Simulation summary

Task: estimate the r²SCAN result for Al3 La4 Zn1 [R-3m].
Answer: real part of the dielectric constant at a wavelength of 633 nm -1.1 and imaginary relative permittivity (2nk) at 633 nm 23

Task: estimate the r²SCAN result for Al1 Ge1 La1 [P-6m2].
Answer: real part of the dielectric constant at a wavelength of 633 nm -1.1 and imaginary relative permittivity (2nk) at 633 nm 12

Q: What does r²SCAN give for FeCoIr3 [R3m]?
A: The real part of the dielectric constant at a wavelength of 633 nm is -21 and the imaginary relative permittivity (2nk) at 633 nm is 30.

Q: What does r²SCAN give for Eu1 Ir1 Os1 Si2 [I-4m2]?
A: The real part of the dielectric constant at a wavelength of 633 nm is 5.7 and the imaginary relative permittivity (2nk) at 633 nm is 13.

Task: estimate the r²SCAN result for Ag2 Au3 Sr3 [Cmcm].
Answer: real part of the dielectric constant at a wavelength of 633 nm -5.3 and imaginary relative permittivity (2nk) at 633 nm 14

Task: estimate the r²SCAN result for C2 P1 Sc6 Se3 [C2/m].
Answer: real part of the dielectric constant at a wavelength of 633 nm 15 and imaginary relative permittivity (2nk) at 633 nm 7.9